r2SCAN gives Hg5ZnS2Te4 (P3m1) (on the lattice of Cd5ZnS2Te4) a lowest optical phonon at the zone centre (negative if imaginary) of 11.52 cm⁻¹.